- Ga$_5$Mn$_2$ (space group P4/mbm, no. 127), (310) surface, Ga termination above Mn: DFT-r2SCAN isotropic part of the surface stress tensor (positive for tension) 1.0 N/m